Cs3La2NpTe6 in C2/m | r2SCAN+rVV10 | energy above the ground-state hull 0.0 meV/atom | cohesion energy 4.21 eV atom⁻¹ | density 5.50 g cm⁻³
BaSrTiO4 in I4mm | r2SCAN | energy above the ground-state hull 24 meV/atom | cohesion energy 6.13 eV atom⁻¹ | density 5.52 g cm⁻³